First-principles data

At the HSE06 level, C on O's site in La2Ta3O8S2 (space group Pnnm) (site 4g at 0.13 0.55 0) (remark: further charges may be stable) shows a (−1/−2) double acceptor level above the valence band of 0.72 eV and a (−1/−2) double acceptor level below the conduction band of 1.08 eV.
According to r²SCAN with HSE06 band edges, a Ti_Zn center in Ti₃Zn₂O₈ (space group P4₃32) (remark: further charges may be stable) has a (+2/+1) double donor level above the valence band of 3.92 eV and a (+2/+1) double donor level below the conduction band of 0.50 eV.
According to r²SCAN with HSE06 band edges, a V_Se center in Bi₂Sr₂O₂Se₃ (space group C2/m) (site 4i at 0.37 0 0.29) (remark: further charges may be stable) has a (+2/0) transition level above the valence band of 0.81 eV and a (+2/0) transition level below the conduction band of 0.88 eV.
At the r²SCAN with HSE06 band edges level, a V_Sn center in SnZnCu₂S₄ (space group I4̄2m) shows a (−1/−2) double acceptor level above the valence band of 1.13 eV and a (−1/−2) double acceptor level below the conduction band of 0.03 eV.
According to HSE06, As on Se's site in Sr2Si2Se5 (space group P21/c) (site 4e at 0.09 0.08 0.94) has a (+1/−1) transition level above the valence band of 1.04 eV and a (+1/−1) transition level below the conduction band of 1.81 eV.
At the DD-RSH-CAM level, F on O's site in aragonite CaCO3 (space group Pnma) (site 4c at 0.1 0.25 0.58) (remark: further charges may be stable) shows a (+1/−1) transition level above the valence band of 5.17 eV and a (+1/−1) transition level below the conduction band of 3.89 eV.
At the PBE0 level, a nearest-neighbor Si_Y–Oᵢ pair in cubic Y₂O₃ (space group Ia3̄) shows a (+1/−1) transition level above the valence band of 2.18 eV and a (−1/−3) transition level above the valence band of 5.66 eV.
According to r²SCAN with HSE06 band edges, a Hfᵢ center in ZrHf₇O₁₆ (space group P1̄) (remark: further charges may be stable) has a (+1/0) donor level above the valence band of 4.51 eV and a (+1/0) donor level below the conduction band of 1.08 eV.